[r2SCAN] Ca2Pd2Al [C2/c] (remark: metallic, and in good metals electrons carry most of the heat): Pugh ratio (K/G) = 2.18, longitudinal acoustic velocity = 4.69 km/s, transverse speed of sound = 2.50 km/s, average sound speed v_avg = 2.79 km/s, Debye temperature = 298 K, glass limit of κ_lat = 0.69 W/mK